r²SCAN gives silver zinc gallium telluride (AgZnGaTe₃) in C222₁ a cell volume of 718.6 Å³ and a number of atoms in the cell of 24.
GGA-PBEsol gives rock-salt lanthanum antimonide a cell volume of 268.2 Å³ and a number of atoms in the cell of 8.
vdW-DF3-opt1 predicts that PdCu2In in P4/mmm has a cell volume of 57.46 Å³ and a number of formula units Z of 1.
r²SCAN predicts that lithium scandium zirconium oxide (LiScZr₂O₆) in R3 has a cell volume (hexagonal axes) of 359.5 Å³ and a number of formula units Z of 3.
rev-vdW-DF2 predicts that SnGe₃Se₂Te₂ in Pm has a cell volume (8 atoms) of 214.0 Å³.
r²SCAN gives vanadium gallium silicide (V₄GaSi) in P4/mmm a cell volume of 79.55 Å³ and a number of formula units Z of 1.
HISS predicts that Pb₂GeSSe₂ in Imm2 has a cell volume (12 atoms) of 317.5 Å³ and a volume per atom of 26.46 Å³.
r²SCAN predicts that the La-Fe-Ga compound La₆Fe₂Ga in Immm has a cell volume (Z = 4) of 1058 Å³.
r²SCAN predicts that sodium cadmium oxide (Na₂CdO₂) in Pna2₁ has a cell volume of 283.8 Å³ and a number of atoms in the cell of 20.
r²SCAN gives tin bismuth arsenide (SnBi₂As) in C2/m a cell volume (8 atoms) of 233.0 Å³ and a volume per atom of 29.13 Å³.
r²SCAN predicts that thorium zirconium oxide (Th₂ZrO₆) in Immm has a cell volume of 241.4 Å³ and a number of formula units Z of 2.
GGA-PBEsol gives MoAs₂ (molybdenum diarsenide) in C2/m a cell volume (Z = 4) of 199.2 Å³.